{"compound": "V-Mn-Au compound VMnAu2", "space_group": "P4mm", "method": "DFT-r2SCAN", "conventional cell volume [Å³]": 65.00, "number of formula units Z": 1, "volume per atom [Å³]": 16.25}
{"compound": "molybdenum tungsten oxide MoW2O9", "space_group": "Cmmm", "method": "DFT-r2SCAN", "conventional cell volume (Z = 2) [Å³]": 357.9, "volume per atom [Å³]": 14.91}
{"compound": "Ba-Zn-Sn compound BaZnSn3", "space_group": "I4mm", "method": "DFT-r2SCAN", "conventional cell volume (Z = 2) [Å³]": 286.9, "volume per atom [Å³]": 28.69}
{"compound": "HfGeO4", "space_group": "P-4m2", "method": "DFT-PBE", "conventional cell volume [Å³]": 65.24, "number of formula units Z": 1}
{"compound": "Hf-Nb-Al compound Hf2NbAl", "space_group": "Cmcm", "method": "DFT-r2SCAN", "conventional cell volume [Å³]": 308.0, "number of formula units Z": 4, "volume per atom [Å³]": 19.25}
{"compound": "lead monoxide", "space_group": "P4/nmm", "method": "r²SCAN+D3", "conventional cell volume (4 atoms) [Å³]": 80.44}
{"compound": "potassium metathioborate", "space_group": "R-3c", "method": "DFT-r2SCAN", "conventional cell volume (hexagonal axes) [Å³]": 1789, "number of formula units Z": 18}
{"compound": "zinc-blende CuCl", "space_group": "F-43m", "method": "DFT-PBE", "conventional cell volume [Å³]": 159.3, "number of formula units Z": 4}
{"compound": "Co-Ni compound CoNi3", "space_group": "P4/mmm", "method": "DFT-HSE06", "conventional cell volume [Å³]": 43.88, "number of atoms in the cell": 4}
{"compound": "Ag3SiSe4", "space_group": "Pmn2_1", "method": "r²SCAN+rVV10", "conventional cell volume (16 atoms) [Å³]": 379.4}
{"compound": "GaB3N2P2", "space_group": "P3m1", "method": "GFN1-xTB (tight binding)", "conventional cell volume (Z = 1) [Å³]": 85.29, "volume per atom [Å³]": 10.66}
{"compound": "MgZnHgO3", "space_group": "P2/m", "method": "SevenNet-l3i5+D3(BJ) (machine-learned potential)", "conventional cell volume (Z = 2) [Å³]": 145.4}